| crystal | space group | theory | result |
|---|---|---|---|
| Sr6AlRu2O12 | C2/m | r2SCAN | mean Bader basin volume (Sr) 16.2 Å³; mean Bader basin volume (Al) 3.2 Å³; mean Bader basin volume (Ru) 9.8 Å³; mean Bader basin volume (O) 13.5 Å³ |
| orthorhombic lanthanum copper oxide | Cmce | r2SCAN | mean Bader basin volume (La) 18.1 Å³; mean Bader basin volume (Cu) 8.4 Å³; mean Bader basin volume (O) 12.7 Å³ |
| tetragonal Ag4MgCa3 | P4/mmm | r2SCAN | mean Bader basin volume (Ca) 14.6 Å³; mean Bader basin volume (Mg) 8.4 Å³; mean Bader basin volume (Ag) 33.6 Å³ |
| triclinic cobalt ultraphosphate | P-1 | r²SCAN+U | mean Bader basin volume (Co) 9.3 Å³; mean Bader basin volume (P) 2.9 Å³; mean Bader basin volume (O) 16.1 Å³ |
| cubic PtRhSr6Ba2 | Fm-3m | r2SCAN | mean Bader basin volume (Ba) 57.4 Å³; mean Bader basin volume (Sr) 31.9 Å³; mean Bader basin volume (Rh) 67.0 Å³; mean Bader basin volume (Pt) 62.2 Å³ |
| monoclinic C8H4O6U | C2/c | r²SCAN+rVV10 | mean Bader basin volume (U) 15.4 Å³; mean Bader basin volume (H) 6.0 Å³; mean Bader basin volume (C) 9.3 Å³; mean Bader basin volume (O) 16.2 Å³ |
| monoclinic Zn2RhNi6 | C2/m | r2SCAN | mean Bader basin volume (Ni) 11.1 Å³; mean Bader basin volume (Rh) 15.1 Å³; mean Bader basin volume (Zn) 10.5 Å³ |
| Hg2SiF6 | P-1 | r²SCAN+rVV10 | mean Bader basin volume (Hg) 23.7 Å³; mean Bader basin volume (Si) 2.3 Å³; mean Bader basin volume (F) 13.1 Å³ |
| Y11Zn4Al9 | Cmmm | r2SCAN | mean Bader basin volume (Y) 17.5 Å³; mean Bader basin volume (Zn) 23.8 Å³; mean Bader basin volume (Al) 28.2 Å³ |
| monoclinic InBa2SbAs | P21/m | r²SCAN+rVV10 | mean Bader basin volume (Ba) 30.8 Å³; mean Bader basin volume (In) 30.3 Å³; mean Bader basin volume (Sb) 51.1 Å³; mean Bader basin volume (As) 38.8 Å³ |
| Ba5Bi3O | I4/mcm | r²SCAN+rVV10 | mean Bader basin volume (Ba) 30.9 Å³; mean Bader basin volume (Bi) 57.2 Å³; mean Bader basin volume (O) 18.7 Å³ |
| triclinic C14H12N4 | P-1 | r²SCAN+rVV10 | mean Bader basin volume (C) 9.9 Å³; mean Bader basin volume (H) 6.1 Å³; mean Bader basin volume (N) 17.8 Å³ |
| tetragonal CeBaNa2F8 | I-4m2 | r2SCAN | mean Bader basin volume (Na) 9.0 Å³; mean Bader basin volume (Ba) 22.9 Å³; mean Bader basin volume (Ce) 15.0 Å³; mean Bader basin volume (F) 15.8 Å³ |
| Y5Pd2Pt | I4/mcm | r2SCAN | mean Bader basin volume (Y) 18.5 Å³; mean Bader basin volume (Pd) 30.5 Å³; mean Bader basin volume (Pt) 42.0 Å³ |
| Au4Zn3 | R-3m | r2SCAN | mean Bader basin volume (Au) 21.1 Å³; mean Bader basin volume (Zn) 11.1 Å³ |
| orthorhombic ScCuFrF6 | Imma | r2SCAN | mean Bader basin volume (Fr) 42.5 Å³; mean Bader basin volume (Cu) 8.7 Å³; mean Bader basin volume (Sc) 8.1 Å³; mean Bader basin volume (F) 15.2 Å³ |
| tetragonal Ir5Nb4Mg | P4/mmm | r2SCAN | mean Bader basin volume (Mg) 5.0 Å³; mean Bader basin volume (Nb) 12.5 Å³; mean Bader basin volume (Ir) 20.4 Å³ |
| WC-type molybdenum monocarbide | - | r2SCAN | mean Bader basin volume (Mo) 11.2 Å³; mean Bader basin volume (C) 9.5 Å³ |
| tetragonal Ni12As5 | I4/m | r2SCAN | mean Bader basin volume (Ni) 10.8 Å³; mean Bader basin volume (As) 14.6 Å³ |
| trigonal PuCd2Cs3Br9 | P-3m1 | r²SCAN+U | mean Bader basin volume (Cs) 42.2 Å³; mean Bader basin volume (Cd) 18.2 Å³; mean Bader basin volume (Pu) 22.6 Å³; mean Bader basin volume (Br) 40.5 Å³ |
| cubic Rh4YSr | F-43m | r2SCAN | mean Bader basin volume (Sr) 15.9 Å³; mean Bader basin volume (Y) 15.1 Å³; mean Bader basin volume (Rh) 19.5 Å³ |
| monoclinic Ir3Co3W2 | Pm | r2SCAN | mean Bader basin volume (W) 12.7 Å³; mean Bader basin volume (Co) 10.4 Å³; mean Bader basin volume (Ir) 16.4 Å³ |
| cubic AcCu3Li4F12 | Im-3 | r²SCAN+U | mean Bader basin volume (Li) 2.8 Å³; mean Bader basin volume (Cu) 11.0 Å³; mean Bader basin volume (Ac) 18.4 Å³; mean Bader basin volume (F) 12.4 Å³ |
| orthorhombic Ga2Pt3Sr3 | Pnma | r2SCAN | mean Bader basin volume (Sr) 19.7 Å³; mean Bader basin volume (Pt) 32.3 Å³; mean Bader basin volume (Ga) 17.8 Å³ |
| BaCa2MgSe4 | Cmcm | r²SCAN+rVV10 | mean Bader basin volume (Ba) 28.0 Å³; mean Bader basin volume (Ca) 14.0 Å³; mean Bader basin volume (Mg) 6.2 Å³; mean Bader basin volume (Se) 40.1 Å³ |
| monoclinic CoY3La | C2/m | r2SCAN | mean Bader basin volume (La) 33.1 Å³; mean Bader basin volume (Y) 28.1 Å³; mean Bader basin volume (Co) 31.0 Å³ |
| orthorhombic Sc4NCl6 | Pbam | r2SCAN | mean Bader basin volume (Sc) 10.4 Å³; mean Bader basin volume (N) 16.2 Å³; mean Bader basin volume (Cl) 27.8 Å³ |
| triclinic NaSn(C2O4)F·H2O | P-1 | r²SCAN+rVV10 | mean Bader basin volume (Na) 8.5 Å³; mean Bader basin volume (Sn) 24.9 Å³; mean Bader basin volume (H) 2.0 Å³; mean Bader basin volume (C) 4.8 Å³; mean Bader basin volume (O) 16.6 Å³; mean Bader basin volume (F) 14.2 Å³ |
| orthorhombic SmSeO3Cl | Pnma | r2SCAN | mean Bader basin volume (Sm) 15.8 Å³; mean Bader basin volume (Se) 16.9 Å³; mean Bader basin volume (Cl) 34.9 Å³; mean Bader basin volume (O) 16.6 Å³ |
| A15 PbNb3 | - | r2SCAN | mean Bader basin volume (Nb) 17.7 Å³; mean Bader basin volume (Pb) 23.4 Å³ |
| Nb7B4C4 | Immm | r2SCAN | mean Bader basin volume (Nb) 11.6 Å³; mean Bader basin volume (B) 9.1 Å³; mean Bader basin volume (C) 11.6 Å³ |
| monoclinic Ni2Mg3La3 | C2/m | r2SCAN | mean Bader basin volume (La) 28.6 Å³; mean Bader basin volume (Mg) 20.6 Å³; mean Bader basin volume (Ni) 27.2 Å³ |